First-principles data

We ran HSE06 on Sr3Mg3SeTeS4 in C2 and found that its volume of the unit cell is 1167 Å³ and its number of formula units Z is 4. When trigonal VTi<sub>2</sub>C<sub>3</sub> in P-3m1, #164 is calculated with r2SCAN, the unit cell volume (6 atoms) is 58.08 Å³. We ran r2SCAN on ZrCu4Al in F-43m and found that its cell volume V (Z = 4) is 330.5 Å³ and its volume per atom is 13.77 Å³. When tetragonal ReWO<sub>6</sub> in P4/mmm, #123 is calculated with r2SCAN, the unit cell volume is 108.6 Å³, the number of formula units Z is 1 and the volume per atom is 13.57 Å³. When orthorhombic Au<sub>3</sub>AsS<sub>4</sub> in Pmn2<sub>1</sub>, #31 is calculated with PET-MAD-S 1.6 (machine-learned potential), the cell volume is 396.8 Å³ and the number of atoms in the cell is 16. We ran PET-OMat-S+D3(BJ) (machine-learned potential) on AuInTe2 in Pccm (remark: doubtful: it relaxed to a cell whose proportions differ from the given one's by over 8%) and found that its cell volume (8 atoms) is 249.0 Å³. When rhombohedral ZnHf<sub>2</sub>N in R-3m, #166 is calculated with PBEsol, the conventional cell volume (hexagonal axes) is 181.5 Å³ and the number of formula units Z is 3. We ran PBEsol on C16 CuAl<sub>2</sub> and found that its cell volume V (12 atoms) is 173.7 Å³.